Calculated properties

crystal  symmetry  method  volume per atom [A^3/atom]
CdHg<sub>2</sub>SeTe<sub>2</sub>  P3m1, trigonal  hybrid DFT (HSE06)  33
BaPbSn2Se4  P2/m  r2SCAN+rVV10  30
SiTeS  P2<sub>1</sub>/c, monoclinic  r2SCAN+rVV10  29
TlYFeCl<sub>6</sub>  C2, monoclinic  r2SCAN+U+rVV10  29